First-principles data

Calculations on Rh4Sn3As in Pm with r2SCAN meta-GGA yield a bulk modulus of 140 GPa.
Calculations on VWAuPt in Pmmm with DFT (PBEsol) yield a lowest optical phonon at the zone centre (negative if imaginary) of 73.39 cm⁻¹.
Calculations on A-type La2O3 with r2SCAN shifted to the HSE06 gap yield a refractive index at long wavelengths of 2.04, an electronic permittivity of 4.15, a refractive index at 589 nm of 2.08, a birefringence at long wavelengths of 0.025, a birefringence at 589 nm of 0.026 and a Abbe number of 38. When it is measured, the refractive index is 2.03 (at 589 nm) and the electronic permittivity is 4 (from refractive index squared).
With r2SCAN meta-GGA, we obtain for zinc-blende BP in F-43m (-3.6% uniaxial strain along [001]) a density of 3.051 g/cm³, a mean distance to the nearest neighbour of 1.948 Å, a shortest distance from B to its first shell of neighbours of 1.948 Å, a longest distance from B to its first shell of neighbours of 1.948 Å and a mean transverse strain of 0.690 %. Experimentally, unstrained BP (zincblende, F-43m) has a density of 2.9693 g/cm³.
Calculations on Ba6SbP3 in P21/m with r2SCAN meta-GGA yield a formation energy of -1.3 eV/atom.
With r2SCAN meta-GGA, we obtain for W7Mo in R-3m (remark: without LO-TO splitting) a highest zone-center phonon of 254 cm-1.
Calculations on YAg2 in I4/mmm with r2SCAN meta-GGA yield a lattice constant c of 9.233 Å. When it is measured, a = 3.701, c = 9.201 Å (MoSi2 type).
Calculations on a Si3N4(10-10) [P63/m]/AlAs(110) [F-43m] junction with r2SCAN+rVV10 yield a work of separation of 1.76 J/m², a shortest distance across of 1.85 Å and an interface dipole of 1.75 eV.
With r2SCAN+rVV10, we obtain for TlAg2ReBr8 in P2/m a formation energy of -0.5 eV/atom.
With r2SCAN meta-GGA, we obtain for Rb4(O2)3 in P1 a mean Bader charge (Rb) of 0.86 e and a mean Bader charge (O) of -0.57 e.
Calculations on TiWRuAl3 in Amm2 with r2SCAN+SOC yield a density of states within about 0.2 eV of the Fermi level of 0.440 states/eV per atom.
Calculations on a Fe dopant on a Hf site in Hf3ZrS8 in R-3m with r2SCAN+rVV10 with HSE06 band edges yield a transition level above valence band (+1/0) of 0.38 eV, a transition level below conduction band (+1/0) of 1.32 eV, a transition level above valence band (0/-1) of 0.58 eV, a transition level below conduction band (0/-1) of 1.12 eV, a transition level above valence band (-1/-2) of 1.51 eV and a transition level below conduction band (-1/-2) of 0.19 eV.